Crystal & Space group & Functional & Result \\
\hline
KSrIrH6 & F-43m & r2SCAN+SOC & valence split off energy 0.59 eV; valence spin splitting 0.00 meV; conduction spin splitting 0.00 meV; conduction spin splitting coefficient α 0.10 eV Å \\
In$_{2}$Cu$_{2}$Se$_{3}$S & No. 5 & r2SCAN+SOC & valence split off energy 0.073 eV; valence spin splitting 6 meV; valence spin splitting coefficient α 0.51 eV Å; conduction spin splitting 8 meV; conduction spin splitting coefficient α 1.0 eV Å \\